Compound & Symmetry & System & Theory & WF [eV] \\
\hline
Ir₃V (101̄0) & P6₃/mmc & 9.4 Å thick layer & HSE12s & 5.20 \\
LaRhSn₂ (0 0 1) & Cmcm & 4.6 Å thick layer & r2SCAN+SOC & 3.95 \\
As₄Pd₄TiZr₂ (0 0 1) & Pm & outermost layer a half layer of As, subsurface Pd, Pd, As and Ti & r²SCAN & 4.81 \\
Ca₂S₉Sc₆ (21̄1̄2) & P3̄1m & - & r2SCAN+rVV10 & 2.98 \\
AlCoCuNi (1 1 0) & F4̄3m & 6.0 Å thick layer & PBEsol & 4.90 \\
GeMn₃Y₂ (101̄7) & R3̄m & - & r²SCAN & 3.25 \\
LaP₂Ru₂ (1 0 1) & I4/mmm & outermost layer P, subsurface Ru & r²SCAN & 4.57 \\
La5NiGa2 & Pbam & (110) surface, ending in La over La and 2 Ni & r²SCAN & 2.76 \\
Al₃Tm (1 1 1) & Pm3̄m & 4.8 Å thick layer & PBEsol & 3.32 \\
BeMn₂Ni (2 0 1) & P4/nmm & - & r²SCAN & 4.41 \\
InLa₂Rh₂ (1 1 0) & P4/mbm & outermost layer La, subsurface 2 In & r²SCAN & 2.85 \\
GeHfPd (1 0 0) & F4̄3m & - & r²SCAN & 3.78 \\
La5Pd2O12 & C2/m & (001) surface, ending in LaO2 over 2 O & r²SCAN & 5.06 \\
HfZrN & Cmmm & (310) surface & r²SCAN & 3.79 \\
CaAu4Si2 & Cmmm & (001) surface, ending in Au2Si2 over CaAu2 & r²SCAN & 5.08 \\
Ni3P-type GeTa₃ (1 0 1) & - & outermost layer Ge, subsurface Ta and Ta & r²SCAN & 4.21 \\